Simulation summary

hexagonal VMoS2Se2 (P-6m2, hexagonal) by PBE+D3(BJ) → cell volume (6 atoms) 109.2 Å³
tetragonal Na4HgIn3 (P-4m2, tetragonal) by r²SCAN → cell volume (8 atoms) 191.2 Å³
GaAs by PBEsol+D3(BJ) → cell volume 176.3 Å³, number of atoms in the cell 8
monoclinic Ca3CoO6 (C2/m, monoclinic) by r²SCAN → cell volume (Z = 2) 242.2 Å³
tetragonal HfGeS (P4/nmm, tetragonal) by r²SCAN → cell volume (6 atoms) 104.2 Å³
hexagonal-diamond Ge (P63/mmc) by Tersoff (force field) → cell volume (4 atoms) 90.51 Å³
cubic UNi4Al (F-43m, cubic) by GGA-PBEsol → cell volume (Z = 4) 313.3 Å³
rhombohedral ordered In0.5Ga1.5C3N6 (R3, rhombohedral) by GGA-PBEsol → cell volume (hexagonal axes, 66 atoms) 796.1 Å³, volume per atom 12.06 Å³